{"compound": "AgSe₂Te", "space_group": "P4/mmm, #123", "method": "r2SCAN+rVV10", "R(450 nm) [%]": 82, "R(550 nm) [%]": 88, "R(633 nm) [%]": 88, "R(650 nm) [%]": 88}
{"compound": "Ba₃OSb₂", "space_group": "Pbam, #55", "system": "p-type conduction", "method": "r2SCAN + SOC", "remark": "The undoped crystal's own electrons and holes change the coefficient by 10 μV/K or more up to 10¹⁸ per cm³ at 600 K and up to 10¹⁹ at 900 K, and the second set's often at heavier doping and lower temperature too. Those values, of which some even have their sign reversed, hang on the gap, and on giving electrons and holes the same relaxation time. r2SCAN usually makes a gap too narrow. HSE06 gives these bands a gap of 0.90 eV", "largest ratio of power factor to scattering time at 300 K [×10¹⁰ W/(m K² s)]": 7.8, "largest ratio of power factor to scattering time at 600 K [×10¹⁰ W/(m K² s)]": 16, "largest ratio of power factor to scattering time at 900 K [×10¹⁰ W/(m K² s)]": 22}